Computed values

InCuO2 (R3m, No. 160) was studied in vdW-DF-cx, where its volume of the unit cell (hexagonal axes) equals 165.8 Å³ and its number of formula units Z equals 3.

NdLiO2 (I-4m2, No. 119) was studied in r2SCAN, where its unit cell volume (Z = 4) equals 198.9 Å³ and its volume per atom equals 12.43 Å³.

AlGaMgS3Se (P1, No. 1) was studied in MACE-MPA-0 (machine-learned potential), where its unit cell volume equals 164.8 Å³ and its number of formula units Z equals 1.

Al2LuYO6 (I-42m, No. 121) was studied in MACE-MPA-0 (machine-learned potential), where its unit-cell volume equals 202.3 Å³, its number of formula units Z equals 2 and its volume per atom equals 10.11 Å³.